Computed values

At the r2SCAN with HSE06 band edges level, C_O in tetragonal copper magnesium oxide Cu2MgO4 [I4_1/a, tetragonal] (remark: further charges may be stable) shows a zero-phonon line energy E_ZPL for capture of a hole by the defect with charge +1 of 1.12 eV, a lattice relaxation energy for hole capture by the +1 charge state of 0.18 eV, an avg. phonon energy (h⁺ capture at q = +1) of 51 meV, a lower-bound Huang-Rhys factor for capture of a hole by the defect with charge +1 of 3.5, a classical activation energy for non-radiative capture of a hole by the defect with charge +1 of 1.21 eV and an emission maximum assuming radiative hole capture by a center of charge +1 of 0.94 eV.
According to HSE, Co_i in ceria (CeO2) [Fm-3m, cubic] (remark: further charges may be stable) has a zero-phonon line (ZPL) for electron capture at q = +3 of 2.89 eV, a Franck–Condon relaxation energy on electron trapping by the +3 charge state of 1.24 eV, an avg. phonon energy (e⁻ capture at q = +3) of 49 meV, a Huang–Rhys factor (lower bound) for electron capture in the +3 charge state of 25.1, a classical barrier height E_b for radiationless electron capture at defect charge +3 of 0.55 eV and a luminescence band maximum for radiative capture of an electron by the defect with charge +3 of 1.65 eV.
At the r2SCAN with HSE06 band edges level, Ge_B in cubic B3H12Y [Fm-3c, cubic] shows a zero-phonon line energy E_ZPL for capture of a hole by the defect with charge 0 of 4.69 eV, a lattice relaxation energy for hole capture by the 0 charge state of 1.95 eV, an avg. phonon energy (h⁺ capture at q = 0) of 104 meV, a classical activation energy for non-radiative capture of a hole by the defect with charge 0 of 0.97 eV, an emission maximum assuming radiative hole capture by a center of charge 0 of 2.75 eV and a spectral width of the emission at room temperature (h⁺ capture, initial q = 0) of 1.08 eV.
According to r2SCAN+rVV10 with HSE06 band edges, Cu_i in CdI2-type NiO2 (remark: further charges may be stable) has a zero-phonon line energy E_ZPL for capture of a hole by the defect with charge +1 of 1.30 eV, a lattice relaxation energy for hole capture by the +1 charge state of 0.16 eV, an emission maximum assuming radiative hole capture by a center of charge +1 of 1.14 eV and a spectral width of the emission at room temperature (h⁺ capture, initial q = +1) of 0.21 eV.
At the HSE level, v_Ga in 3R-GaSe (3a position with (x, y, z) = (0, 0, 0.1)) (remark: further charges may be stable) shows a zero-phonon line energy E_ZPL for capture of a hole by the defect with charge -2 of 1.59 eV, a lattice relaxation energy for hole capture by the -2 charge state of 0.45 eV, an avg. phonon energy (h⁺ capture at q = -2) of 11 meV, a lower-bound Huang-Rhys factor for capture of a hole by the defect with charge -2 of 41.9, a classical activation energy for non-radiative capture of a hole by the defect with charge -2 of 0.72 eV and an emission maximum assuming radiative hole capture by a center of charge -2 of 1.14 eV.
At the r2SCAN with HSE06 band edges level, Zn_i in monoclinic B3O9RbZn4 [P2/c, monoclinic] (remark: further charges may be stable) shows a zero-phonon line energy E_ZPL for capture of a hole by the defect with charge 0 of 3.12 eV, a lattice relaxation energy for hole capture by the 0 charge state of 1.73 eV, an avg. phonon energy (h⁺ capture at q = 0) of 46 meV, a classical activation energy for non-radiative capture of a hole by the defect with charge 0 of 0.28 eV, an emission maximum assuming radiative hole capture by a center of charge 0 of 1.39 eV and a spectral width of the emission at room temperature (h⁺ capture, initial q = 0) of 0.79 eV.
At the r2SCAN with HSE06 band edges level, interstitial Al in MgO [Fm-3m] (remark: further charges may be stable) shows a zero-phonon line energy E_ZPL for capture of a hole by the defect with charge +2 of 4.44 eV, a lattice relaxation energy for hole capture by the +2 charge state of 2.46 eV, an avg. phonon energy (h⁺ capture at q = +2) of 48 meV, a lower-bound Huang-Rhys factor for capture of a hole by the defect with charge +2 of 51.4, a classical activation energy for non-radiative capture of a hole by the defect with charge +2 of 0.40 eV and an emission maximum assuming radiative hole capture by a center of charge +2 of 1.98 eV.
According to r2SCAN with HSE06 band edges, O vacancy in ThOSe [P4/nmm] (remark: further charges may be stable) has a zero-phonon line (ZPL) for electron capture at q = +2 of 0.81 eV, a Franck–Condon relaxation energy on electron trapping by the +2 charge state of 0.50 eV, an avg. phonon energy (e⁻ capture at q = +2) of 23 meV, a Huang–Rhys factor (lower bound) for electron capture in the +2 charge state of 21.4 and a classical barrier height E_b for radiationless electron capture at defect charge +2 of 0.05 eV.
According to r2SCAN+rVV10 with HSE06 band edges, N_Se in cubic Cl2Hg3Se2 [I2_13, cubic] has a zero-phonon line energy E_ZPL for capture of a hole by the defect with charge -1 of 1.58 eV, a lattice relaxation energy for hole capture by the -1 charge state of 0.86 eV, an avg. phonon energy (h⁺ capture at q = -1) of 20 meV, a lower-bound Huang-Rhys factor for capture of a hole by the defect with charge -1 of 42.4, a classical activation energy for non-radiative capture of a hole by the defect with charge -1 of 0.15 eV and an emission maximum assuming radiative hole capture by a center of charge -1 of 0.71 eV.
At the r2SCAN with HSE06 band edges level, Co_Ti in monoclinic strontium titanium nitride Sr5Ti2N6 [C2/c, monoclinic] (remark: further charges may be stable) shows a zero-phonon line energy E_ZPL for capture of a hole by the defect with charge -1 of 1.55 eV, a lattice relaxation energy for hole capture by the -1 charge state of 0.74 eV, an avg. phonon energy (h⁺ capture at q = -1) of 46 meV, a classical activation energy for non-radiative capture of a hole by the defect with charge -1 of 0.22 eV, an emission maximum assuming radiative hole capture by a center of charge -1 of 0.81 eV and a spectral width of the emission at room temperature (h⁺ capture, initial q = -1) of 0.51 eV.
According to r2SCAN with HSE06 band edges, K_Ba in rhombohedral Ba3O8P2 [R-3m, rhombohedral] (Wyckoff position 6c at (0, 0, 0.21)) (remark: further charges may be stable) has a zero-phonon line (ZPL) for electron capture at q = 0 of 5.70 eV, a Franck–Condon relaxation energy on electron trapping by the 0 charge state of 1.40 eV, an avg. phonon energy (e⁻ capture at q = 0) of 72 meV, a Huang–Rhys factor (lower bound) for electron capture in the 0 charge state of 19.3, a classical barrier height E_b for radiationless electron capture at defect charge 0 of 3.31 eV and a luminescence band maximum for radiative capture of an electron by the defect with charge 0 of 4.30 eV.
According to r2SCAN with HSE06 band edges, S_F in monoclinic barium magnesium fluoride Ba2Mg3F10 [C2/m, monoclinic] (atomic position 4i: 0.37, 0, 0.26) (remark: further charges may be stable) has a zero-phonon line (ZPL) for electron capture at q = 0 of 4.84 eV, a Franck–Condon relaxation energy on electron trapping by the 0 charge state of 1.34 eV, an avg. phonon energy (e⁻ capture at q = 0) of 46 meV, a Huang–Rhys factor (lower bound) for electron capture in the 0 charge state of 29.0 and a luminescence band maximum for radiative capture of an electron by the defect with charge 0 of 3.50 eV.